First-principles data

We ran DFT-r2SCAN on YAu6Al [C2/m, #12] and found that its interband part of Im ε(ω) at a photon energy of 0.5 eV is 56, its interband part of Im ε(ω) at a photon energy of 0.75 eV is 56, its interband part of Im ε(ω) at a photon energy of 1 eV is 48, its interband part of Im ε(ω) at a photon energy of 1.25 eV is 45, its interband part of Im ε(ω) at a photon energy of 1.5 eV is 31 and its interband part of Im ε(ω) at a photon energy of 2 eV is 19.

When K3YbAt6 [C2] is calculated with r2SCAN+rVV10, the average K Bader charge is 0.81 e, the average Yb Bader charge is 1.71 e and the average At Bader charge is -0.69 e.

When scheelite-type SrZnF4 is calculated with DFT-r2SCAN, the EFG Vzz (Sr) is -1.82 ×10²¹ V/m², the asymmetry parameter of the electric field gradient at Sr is 0.00, the absolute value of the nuclear quadrupole coupling constant of strontium is 13.4 MHz, the highest zero-field quadrupole resonance frequency of the Sr nuclei is 2.23 MHz, the EFG Vzz (Zn) is 2.77 ×10²¹ V/m² and the asymmetry parameter of the electric field gradient at Zn is 0.00.

We ran r2SCAN+rVV10 on Zr0.78La0.22O1.89 glass (remark: a learned potential made the glass; this method failed its lab check; its conductivities tend to be low) and found that its AF thermal conductivity at 100 K is 0.463 W m⁻¹ K⁻¹, its AF thermal conductivity at 150 K is 0.650 W m⁻¹ K⁻¹, its AF thermal conductivity at 200 K is 0.782 W m⁻¹ K⁻¹, its AF thermal conductivity at 250 K is 0.873 W m⁻¹ K⁻¹, its AF thermal conductivity at 400 K is 1.01 W m⁻¹ K⁻¹ and its AF thermal conductivity at 500 K is 1.05 W m⁻¹ K⁻¹.

When ZrCdGa2 [P4/mmm, #123] is calculated with BEEF-vdW, the atomic volume is 19 Å^3/atom.

We ran r2SCAN+rVV10 with HSE06 band edges on AlAs(110)/BeTe(110) and found that its valence band offset (film relative to the substrate) is -0.25 eV.

We ran optB88-vdW on a neutral Fe vacancy in Ti2FeIr [P4/mmm, #123] (32-atom supercell) and found that its density of electronic states g(E) within roughly 0.4 eV on either side of the Fermi level is 0.829 states/eV per atom, its spin polarisation of the electronic states near the Fermi level is 19.18 %, its total magnetic moment per cell is 2.414 Bohr magnetons and its highest spin magnetic moment among all atomic sites is 0.887 Bohr magnetons.

We ran r2SCAN+U on Co2FeGeO6 [R3, #146] and found that its √⟨u_c²⟩ of O at 298 K is 0.069 angstrom and its r.m.s. amplitude of thermal vibration of O transverse to the c-axis at T = 298 K is 0.064 angstrom.

We ran fully quasi-harmonic phonons in HSE06 (with r2SCAN's k-mesh correction) on SrLa2Si6ON10 [P4bm, #100] and found that its directionally averaged coefficient of linear thermal expansion at 300 K from HSE06 within the full quasiharmonic approximation is 3.6 ×10⁻⁶ K⁻¹.

When SrIr2In9 [P6/mmm, #191] is calculated with DFT-r2SCAN, the average Sr Bader charge is 1.43 e, the average Ir Bader charge is -1.34 e and the average In Bader charge is 0.14 e.

We ran DFT-r2SCAN on LaTaNbGe2 [I-4m2] and found that its La 5d PDOS per atom integrated over occupied states is 2.1, its EF-referenced center of mass of the occupied La 5d partial DOS is -2.63 eV, its La 4f PDOS per atom integrated over occupied states is 0.2, its EF-referenced center of mass of the occupied La 4f partial DOS is -1.79 eV, its Ta 5d PDOS per atom integrated over occupied states is 4.0 and its EF-referenced center of mass of the occupied Ta 5d partial DOS is -1.97 eV.

When SrF2(110)/RuSe2(100) is calculated with r2SCAN+rVV10 with HSE06 band edges, the valence band offset (film relative to the substrate) is -4.02 eV and the conduction band offset (film relative to the substrate) is 3.83 eV.

We ran HSE06 with spin–orbit coupling on electrons in Sn2SeS3 [Cm] and found that its S at carrier concentration 1e+18 cm⁻³ and T = 600 K is -632 uV/K, its S at carrier concentration 1e+19 cm⁻³ and T = 600 K is -434 uV/K, its S at carrier concentration 1e+20 cm⁻³ and T = 600 K is -242 uV/K and its S at carrier concentration 1e+21 cm⁻³ and T = 600 K is -85 uV/K.

We ran DFT-r2SCAN on NbCo5 [Cmmm] (on the lattice of NbIr5) and found that its magnetization M is 1.4 Bohr magnetons per atom.

When Ba2UO5 [C2/c, #15] is calculated with DFT-HSE06, the theoretical energy gap is 4.1 eV.

We ran r2SCAN+rVV10 on C12H14I2N2Zn [C2/c] and found that its shortest N–H distance is 1.02 angstrom, its shortest H–C distance is 1.08 angstrom, its nearest-neighbour C–C distance is 1.39 angstrom, its shortest N–Zn distance is 2.06 angstrom and its shortest Zn–I distance is 2.59 angstrom.

We ran DFT-HSE06 on vanadium at the Hf position in Ca2Hf7O16 [R-3, #148] (site 3a: 0 0 0) and found that its (1+/0) level relative to the valence band maximum is 1.85 eV, its (1+/0) level's depth below the conduction band minimum is 4.13 eV, its (0/1−) level relative to the valence band maximum is 2.87 eV, its (0/1−) level's depth below the conduction band minimum is 3.10 eV, its (1−/2−) level relative to the valence band maximum is 4.55 eV and its (1−/2−) level's depth below the conduction band minimum is 1.43 eV.

When a thin film exposing the (11-20) face of PtAu3 (t_film ≈ 7 Å, surface ∥ parent {110}_cubic) is calculated with DFT-r2SCAN (remark: doubtful), the density of electronic states g(E) within roughly 0.2 eV on either side of the Fermi level is 0.457 states/eV per atom.

When AlSb(110) with a Co2Si(001) overlayer is calculated with r2SCAN+rVV10 (remark: this method failed a lab check: work of separation), the interface separation energy is 2.44 J/m².

We ran rVV10 on an isolated sheet of SrI2 [R-3m, #166] (N = 3 layers) and found that its surface ionization energy is 6.6 eV.

We ran DFT-PBEsol on Sn substituting for Ga in Fe3Ga2 [R-3m] (1 in 14) and found that its energy of substitution is 0.9 eV.

When InSb2Te4 [R-3m] is calculated with DFT-r2SCAN, the intrinsic resistivity at 300 K is 260 μΩ-cm.

We ran DFT-r2SCAN on LaMg2TaN4 [Pmn21, #31] and found that its N 2p PDOS per atom integrated over occupied states is 4.4 and its N 2p-band center vs. VBM (occupied states) is -1.80 eV.

When Pd at the Si position (9-fold site) in Nb5Si3 [Fmmm, #69] (sublattice concentration 1/12) is calculated with rMS-RPBEl (remark: doubtful: it includes the strain energy of another functional's geometry), the energy of substitution is 1.7 eV.